compound  space group  system  theory  result
monoclinic K₂TeI₆ (potassium hexaiodotellurate)  P2₁/c  I vacancy, Wyckoff 4e, x = 0.16, y = 0.0, z = 0.25  r2SCAN+rVV10 with HSE06 band edges  zero-phonon line for electron capture in charge state +1 1.21 eV; reorganization energy for electron capture by the q = +1 defect 0.84 eV; ⟨ħω⟩ (e⁻ capture, initial q = +1) 12 meV; lower-bound estimate of the Huang–Rhys parameter S for electron trapping in charge state +1 68.5; classical electron capture barrier for charge state +1 0.04 eV
monoclinic AlNbO4  C2/m  O vacancy, site 4i at 0.14 0 0.03  r2SCAN with HSE06 band edges  ZPL energy for hole capture by the +1 charge state 3.87 eV; reorganization energy for hole capture by the q = +1 defect 1.53 eV; average phonon energy for hole capture in charge state +1 54 meV; lower bound on the Huang–Rhys factor S for hole capture in charge state +1 28.1; vertical emission energy for radiative hole capture by the +1 state 2.34 eV